Calculated properties

## ZnNiP2O7 [No. 2]
r2SCAN+U results
Zn-site V_zz: 5.09 ×10²¹ V/m²
electric field gradient asymmetry η at the zinc nucleus: 0.73
magnitude of the Zn quadrupole coupling constant: 15.0 MHz
highest Zn NQR frequency: 4.15 MHz
Ni-site V_zz: 6.03 ×10²¹ V/m²
electric field gradient asymmetry η at the nickel nucleus: 0.06

## K2LiIrH6 [No. 164]
r2SCAN results
volume: 14 Å³ per atom

## Y8CuZn2 [No. 12]
r2SCAN results
net magnetization: 0.029 T
degree of spin polarisation at the Fermi energy: -1 %

## K2CdSb(SH)S3 [No. 2]
r2SCAN+rVV10 and r2SCAN results
frequency ω of the strongest infrared-active mode: 306 1/cm
intensity of the strongest IR band: 415 km/mol
sum of infrared (IR) band intensities: 1904 km/mol
highest polar longitudinal optical phonon frequency: 2617 1/cm

## KAgSn2Cl6 [No. 1]
r2SCAN+rVV10 results
conduction-band effective mass: 1.10 m0

## Rb2K2BeP2 [R3m]
PBEsol results
polycrystalline longitudinal sound velocity: 3.533 km s⁻¹
polycrystalline transverse sound velocity: 1.878 km s⁻¹
Debye temperature (elastic): 194.4 K

## HfVO3 [No. 148], neutral O-site vacancy (v_{O}), oxygen chemical potential at its upper limit
r2SCAN+U results
defect formation enthalpy ΔH_f: 6.8 eV

## CdInGaTeSe3 [P1]
r2SCAN+rVV10 results
number of electrons in occupied 4d states per Cd atom: 10
cadmium 4d band centre (filled states only, valence band top at zero): -8.00 eV
number of electrons in occupied 5s states per In atom: 1.0
indium 5s band centre (filled states only, valence band top at zero): -5.77 eV
number of electrons in occupied 5p states per In atom: 1.6
number of electrons in occupied 4s states per Ga atom: 1.1

## Ti2Pd2GaBi [No. 122]
r2SCAN results
per-axis rms displacement of Ti atoms from equilibrium at 298 K: 0.078 angstrom
per-axis rms displacement of Pd atoms from equilibrium at 298 K: 0.077 angstrom
per-axis rms displacement of Ga atoms from equilibrium at 298 K: 0.083 angstrom
per-axis rms displacement of Bi atoms from equilibrium at 298 K: 0.076 angstrom

## SrScSi4N7 [No. 186]
r2SCAN results
centroid of the Sr-projected phonon DOS: 120 1/cm
centroid of the Sc-projected phonon DOS: 280 1/cm
centroid of the Si-projected phonon DOS: 525 1/cm
centroid of the N-projected phonon DOS: 615 1/cm

## BaAgGa2Ge [No. 44]
r2SCAN results
stiffness coefficient c44: 28.7 GPa
stiffness coefficient c55: 42.4 GPa
stiffness coefficient c66: 31.5 GPa

## Ca2Pt3CuGe4 [No. 115]
r2SCAN results
crystal density: 9.15 g/cm^3